Simulation summary

[PET-OMAD-S (machine-learned potential)] GaIn2PdIr2 (I4mm, tetragonal): vt (polycrystal) = 1.902 km s⁻¹, Debye temperature (elastic) = 253.8 K
[HSE06 with r2SCAN's spin-orbit shift] monolayer Cu2WS4 stacked on monolayer antimonene: calculated band gap Eg of antimonene = 1.466 eV, calculated band gap Eg of Cu2WS4 = 2.485 eV